Computed values

- MgCdTe2 (Pmn21), at 300 K: r2SCAN+rVV10 phonon thermal conductivity along the a axis 4.6 W/m-K, phonon thermal conductivity along b 3.7 W/m-K, lattice thermal conductivity along the c axis 4.4 W/m-K
- Mg₂Ga₂Se₂S₃ (P3̄m1), at a temperature of 300 K: r2SCAN+rVV10 phonon thermal conductivity along the a axis 11 W/m-K, phonon thermal conductivity along b 11 W/m-K, lattice thermal conductivity along the c axis 1.1 W/m-K
- CaPtF₆ (P3̄1c), at a temperature of 300 K: r²SCAN phonon thermal conductivity along the a axis 1.6 W/m-K, phonon thermal conductivity along b 1.6 W/m-K, lattice thermal conductivity along the c axis 3.1 W/m-K
- Bi₂MnS₄ (Fd3̄m), at a temperature of 300 K: r2SCAN+rVV10 lattice thermal conductivity 2.3 W/m-K, κ_lat without phonon-isotope scattering 2.3 W/m-K, lattice thermal conductivity at a crystallite size of 100 nm 1.6 W/m-K, lattice thermal diffusivity 1.5 mm²/s, CV per unit volume 1.54 MJ/(m³ K), anharmonic linewidth/frequency (heat-capacity-weighted, %) 4.1
- CaMn₂Bi₂ (P2₁/m), at a temperature of 300 K: r²SCAN phonon thermal conductivity along the a axis 1.1 W/m-K, phonon thermal conductivity along b 1.3 W/m-K, lattice thermal conductivity along the c axis 1.0 W/m-K
- Mg₂ScNbO₆ (R3), at a temperature of 600 K: r²SCAN phonon thermal conductivity along the a axis 4.4 W/m-K, phonon thermal conductivity along b 4.4 W/m-K, lattice thermal conductivity along the c axis 4.3 W/m-K
- Ba2Bi2O2Se3 (C2/m), at 600 K: r2SCAN+rVV10 lattice thermal conductivity 0.88 W/m-K, κ_lat without phonon-isotope scattering 0.88 W/m-K, lattice thermal conductivity at a crystallite size of 100 nm 0.79 W/m-K, lattice thermal diffusivity 0.57 mm²/s, CV per unit volume 1.54 MJ/(m³ K), anharmonic linewidth/frequency (heat-capacity-weighted, %) 6.7
- Ta2Sb2S7 (Imm2), at 300 K: r2SCAN+rVV10 lattice thermal conductivity 3.2 W/m-K, κ_lat without phonon-isotope scattering 3.2 W/m-K, lattice thermal conductivity at a crystallite size of 100 nm 1.9 W/m-K, lattice thermal diffusivity 2.2 mm²/s, CV per unit volume 1.46 MJ/(m³ K), anharmonic linewidth/frequency (heat-capacity-weighted, %) 1.9
- La₄O₄Se₂S (Amm2), at a temperature of 600 K: r²SCAN lattice thermal conductivity 2.1 W/m-K, κ_lat without phonon-isotope scattering 2.1 W/m-K, lattice thermal conductivity at a crystallite size of 100 nm 1.8 W/m-K, lattice thermal diffusivity 1.1 mm²/s, CV per unit volume 1.94 MJ/(m³ K), anharmonic linewidth/frequency (heat-capacity-weighted, %) 4.5
- GaCrS₃ (C2/c), at a temperature of 300 K: r²SCAN phonon thermal conductivity along the a axis 6.0 W/m-K, phonon thermal conductivity along b 6.8 W/m-K, lattice thermal conductivity along the c axis 9.4 W/m-K
- SrCaAg₂As₂ (P3̄m1), at a temperature of 300 K: r²SCAN phonon thermal conductivity along the a axis 1.8 W/m-K, phonon thermal conductivity along b 1.8 W/m-K, lattice thermal conductivity along the c axis 1.1 W/m-K
- rock-salt CaS (Fm3̄m), at a temperature of 600 K: r²SCAN lattice thermal conductivity 12 W/m-K, κ_lat without phonon-isotope scattering 12 W/m-K, lattice thermal conductivity at a crystallite size of 100 nm 8.4 W/m-K, lattice thermal diffusivity 6.6 mm²/s, CV per unit volume 1.76 MJ/(m³ K), anharmonic linewidth/frequency (heat-capacity-weighted, %) 1.9